Simulation summary

S (space group Cc) was studied in r2SCAN+rVV10 shifted to the HSE06 gap, where its direct absorption onset at α = 1 μm⁻¹ equals 3.26 eV, its theoretical absorption edge offset above E$_g$ equals 0.35 eV, its direct absorption onset at α = 10 μm⁻¹ equals 3.37 eV, its direct absorption coefficient at 589 nm equals 0.00 per μm and its photovoltaic efficiency limit of a 0.5 μm film from direct optical transitions equals 2.2 %.
Cs3RbPb4Br12 (space group Pm) was studied in DFT-r2SCAN, where its mean clamped-ion dielectric constant equals 3.649 and its polarization-averaged long-wavelength refractive index equals 1.910.
Se on the Zn site (Se$_\text{Zn}$) in Zn$_3$BeSe$_4$ (space group I-42m) (4d site at (0, 0.5, 0.25), at the chemical potential limit giving the lowest defect formation energy) was studied in r2SCAN with HSE06 band edges (remark: further charges may be stable), where its formation energy with the Fermi level at midgap equals 1.93 eV.
TaFe$_5$Al$_4$ (space group P4/mmm) was studied in DFT-r2SCAN, where its theoretical energy gap including spin-orbit interaction equals 0.00 eV.
Within DFT-HSE06, the (110) surface of Mg$_2$(BO$_3$)F (space group Pnma) (terminated by a half-occupied layer of O over B, from the bulk band edges) is found to have a CBM depth below vacuum of 0.75 eV.
KFeMo2O8 (space group P-3m1) was studied in r2SCAN+U (remark: has imaginary modes), where its maximum imaginary frequency in the phonon spectrum (given as negative) equals -38 1/cm and its largest phonon frequency in the Brillouin zone equals 991 1/cm.
Within DFT-r2SCAN, La$_8$RuPd$_2$C (space group P2/m) is found to have a 5d-projected electron count per La site in the occupied bands of 2.0, a centroid of the occupied La 5d PDOS (E$_F$ = 0) of -1.62 eV, a 4f-projected electron count per La site in the occupied bands of 0.2, a centroid of the occupied La 4f PDOS (E$_F$ = 0) of -1.81 eV, a 4d-projected electron count per Ru site in the occupied bands of 7.4 and a centroid of the occupied Ru 4d PDOS (E$_F$ = 0) of -2.29 eV.
A disordered solid solution of Ca$_{0.5}$Ni$_{0.5}$Nb$_2$O$_6$ (space group Pbcn) was studied in r2SCAN+U, where its volume per atom equals 12.0 Å^3/atom.
GaGeMoO$_6$ (space group P4$_2$nm) (T = 300 K) was studied in r2SCAN+U, where its a-axis phonon thermal conductivity κ$_{ph}$ equals 16 W m⁻¹ K⁻¹, its lattice thermal conductivity along the b axis equals 16 W m⁻¹ K⁻¹ and its κ$_{lat}$ (c axis) equals 17 W m⁻¹ K⁻¹.
Within r2SCAN+rVV10, KV$_6$Se$_8$ (space group P1) is found to have a largest local moment of 2.00 Bohr magnetons, a saturation magnetisation μ_0M_s of 0.00 T and an energy change from FM to the most stable non-FM ordering of -114 meV per magnetic atom.
S$_\text{i}$ diffusion in 3C-SiC (space group F-43m) (q = +2) was studied in DFT-r2SCAN, where its E$_{mig}$ for 3D diffusion equals 2.47 eV.
Ba$_6$Au$_3$AsP$_2$ (space group Immm) was studied in AM05 (remark: doubtful: it includes the strain energy of another functional's geometry), where its excess enthalpy over a mechanical mixture of Fm-3m Ba$_2$AuP and Fm-3m Ba$_2$AuAs equals -0.368 meV/atom.
PtPb$_2$ (space group Fm-3m) (using the PtIn$_2$ cell parameters) was studied in DFT-r2SCAN (remark: without LO-TO splitting), where its maximum zone-center phonon frequency (no LO-TO splitting) equals 146 1/cm.
Within LAK, TiSnPtS$_6$ (space group P3m1) is found to have an electron effective mass of 1.03 mₑ.
Within r2SCAN with HSE06 band edges, S on the P site (S$_\text{P}$) in RhSbP (space group P2$_1$/c) (remark: further charges may be stable) is found to have a number of unpaired electrons in the +1 charge state of 0.00 and a number of unpaired electrons in the 0 charge state of 1.
Within DFT-r2SCAN, Y$_5$Ni$_2$Te (space group I4/mcm) is found to have an interband part of Im ε(ω) at a photon energy of 0.5 eV of 70, an interband part of Im ε(ω) at a photon energy of 0.75 eV of 42, an interband part of Im ε(ω) at a photon energy of 1 eV of 32, an interband part of Im ε(ω) at a photon energy of 1.25 eV of 27, an interband part of Im ε(ω) at a photon energy of 1.5 eV of 21 and an interband part of Im ε(ω) at a photon energy of 2 eV of 14.
Within DFT-r2SCAN, LaCoN3 (space group P-1) is found to have an average second-order on-site IFC of La atoms of 132 N/m, an average second-order on-site IFC of Co atoms of 372 N/m and an average second-order on-site IFC of N atoms of 433 N/m.
TiTa(PO$_4$)$_3$ (space group R3c) was studied in DFT-r2SCAN, where its vibrational contribution to the free energy at 50 K equals 94 meV/atom, its vibrational contribution to the free energy at 100 K equals 93 meV/atom, its vibrational contribution to the free energy at 200 K equals 85 meV/atom, its vibrational contribution to the free energy at 298 K equals 71 meV/atom, its vibrational contribution to the free energy at 600 K equals -1 meV/atom and its vibrational contribution to the free energy at 1000 K equals -148 meV/atom.
Within DFT-r2SCAN, Rh4Pt4Sn (space group I4/mmm) is found to have a principal component of the electric field gradient at the tin site of -1.78 ×10²¹ V/m² and a η of the EFG at Sn of 0.00.
Within DFT-r2SCAN, Na$_3$BiMg$_2$O$_6$ (space group C2/m) is found to have a hull distance of 0.0 meV/atom, a crystal binding energy relative to isolated atoms of 4.19 eV/atom, a crystallographic density D$_x$ of 5.09 g cm⁻³ and a formation energy per atom including spin-orbit coupling of -1.986 eV/atom.
Within MS-B86bl, ZrAuPb (space group Pnma) (remark: doubtful: it includes the strain energy of another functional's geometry) is found to have an E$_f$ of -0.28 eV/atom.
The (110) surface of A15 V3Ga (space group Pm-3n) (ending in half a plane of Ga over 2 V) was studied in DFT-r2SCAN, where its outward shift δz of outer Ga atoms with respect to mid-slab equals -0.15 Å.
MoFe$_{14}$Al (space group Cmmm) was studied in DFT-r2SCAN, where its Bader volume averaged over Mo sites equals 14.8 Å^3, its Bader volume averaged over Fe sites equals 12.2 Å^3 and its Bader volume averaged over Al sites equals 7.7 Å^3.
ordered Hf$_{0.5}$Zr$_{0.5}$Cu (space group P4mm) was studied in DFT-PBEsol, where its C13 equals 113.0 GPa, its C33 equals 190.2 GPa, its C44 equals 72.45 GPa, its Drude plasma energy ħω_p averaged over directions equals 4.948 eV, its unscreened plasma energy in the basal plane equals 5.214 eV and its Drude plasma energy ħω_p along the c axis equals 4.366 eV.